First-principles data

Crystal & Space group & System & Method & Quadrupole splitting (Au) [mm/s] \\
\hline
AuBiPd$_2$ & Fm-3m, no. 225 & 197Au Mössbauer effect & r²SCAN & 0.00 \\